- Y$_2$FeO$_4$ [#139]: PBEsol+DMFT largest lasting moment of a d shell in the paramagnet 3.562 μB, largest instantaneous moment of a d shell 3.630 μB
- kyanite (Al$_2$SiO$_5$): PBE0 formation energy -3.07 eV/atom; vs observed: formation enthalpy -2589.5 kJ/mol (kyanite, 298 K)
- Hg$_3$SiO$_2$F$_6$ [#164]: r2SCAN+rVV10 computed least direct gap with spin-orbit coupling 2.51 eV
- ScInO3 [Pnma]: r²SCAN electron density of states mass 0.44 m_e, effective density of conduction states at 300 K 7.4e+18 per cm³, distance to the next conduction band 1.10 eV, hole mass 1.8 m_e, hole density of states mass 2.1 m_e, effective density of valence states at 300 K 7.6e+19 per cm³
- gamma-cobalt metavanadate [#2], at 600 K: r2SCAN+U lattice thermal conductivity within one 100 nm grain (a) 2.4 W/(m K), lattice thermal conductivity within one 100 nm grain (b) 2.4 W/(m K), lattice thermal conductivity within one 100 nm grain (c) 2.5 W/(m K)
- K$_2$Ag$_2$GeBr$_6$ [#12]: r2SCAN+rVV10 energy above hull 82 meV/atom, cohesive energy 2.89 eV/atom, density 4.10 g/cm³
- HfTi$_3$P$_4$ [#221]: r²SCAN computed band gap 0.00 eV
- Ba$_2$LuScAu$_2$Te$_6$ [#12]: HSE computed smallest direct gap 1.191 eV